First-principles data

compound	symmetry	system	theory	remark	result
BaInNi2Sn	P4/nmm, No. 129	-	DFT (r2SCAN)	-	bare Drude plasma energy 3.97 eV; minimum Drude plasma frequency over polarization directions 3.15 eV; energy of the lowest-lying plasmon 11.24 eV; quasi-static Q_LSPR (−ε_1/ε_2) at 633 nm 0.44; solar absorptance α_s (opaque) 40 %; daylight transmittance of a 10 nm film 39 %
SrCa2PbSe4	P2/m	-	hybrid DFT (HSE06)	-	calculated E_g 2.85 eV
BaMg2(PO4)2	R-3	-	DFT (r2SCAN)	-	stiffness matrix element C11 218 GPa; stiffness matrix element C12 65.0 GPa; stiffness matrix element C13 38.6 GPa; stiffness matrix element C33 74.9 GPa; stiffness matrix element C44 49.6 GPa; stiffness matrix element C14 -6.8 GPa
GeO8Te2	Cc, No. 9	-	r²SCAN+rVV10	-	volumetric mass density 5.37 g/cm^3; energy relative to competing phases 48 meV per atom; cohesive energy per atom 4.10 eV atom⁻¹
B3BeNaO6	C222_1, No. 20	-	DFT (PBEsol)	-	calculated minimum vertical gap between the valence and conduction bands 4.80 eV
BaMnMo2O8	R-3, No. 148	-	r²SCAN + spin-orbit coupling	-	anisotropy constant K 0.041 MJ/m³; MAE 0.045 meV per magnetic atom
Bi2NiO8U	Cmmm, No. 65	-	r²SCAN+U	-	6s-projected electron count per Bi site in the occupied bands 1.5; centroid of the occupied Bi 6s PDOS (E_F = 0) -8.94 eV; 6p-projected electron count per Bi site in the occupied bands 1.1; centroid of the occupied Bi 6p PDOS (E_F = 0) -5.07 eV; 3d-projected electron count per Ni site in the occupied bands 8.2; centroid of the occupied Ni 3d PDOS (E_F = 0) -3.75 eV
YTaPd6	P4/mmm	-	DFT (r2SCAN)	-	enthalpy of formation -0.68 eV atom⁻¹
As5Ga4In2P	P3m1, No. 156	germanium dopant on an indium site (Ge_In) (next to 1 As and 3 P), substituted fraction x = 1/8	PBEsol+D3	doubtful: it includes the strain energy of another functional's geometry	substitution energy 0.84 eV
CuPbSr2Te4	P2/m, No. 10	-	PET-OMat-S (machine-learned potential)	-	lowest zone-center optical phonon frequency (negative if imaginary) 21.53 cm⁻¹
GePtSr2	P2_1/m, No. 11	-	DFT (r2SCAN)	-	stiffness matrix element C46 -1.2 GPa
LiCdMnCl6	P42nm	-	r²SCAN+U	-	net magnetic moment μ 0.00 μB per atom